First-principles data

According to r²SCAN with HSE06 band edges, an Ag vacancy defect ($\mathrm{Vac_{Ag}}$) in Ag2 Ge1 Mg1 O4 [I-4] (direct coordinates 0 0.5 0.25, Wyckoff symbol 2c) (remark: further charges may be stable) has a number of unpaired electrons per defect of charge 0 of 1 and a number of unpaired electrons per defect of charge -1 of 0.00.

At the r²SCAN with HSE06 band edges level, a native vanadium interstitial in O11 Se2 V2 [C2/c] shows a number of unpaired electrons per defect of charge +3 of 0.00, a number of unpaired electrons per defect of charge +1 of 0.00, a number of unpaired electrons per defect of charge 0 of 1 and a number of unpaired electrons per defect of charge -1 of 2.